{"compound": "pyrite-type TiO2", "space_group": "Pa-3", "method": "DFT-PBE", "cell volume V [Å³]": 117.4, "number of formula units Z": 4}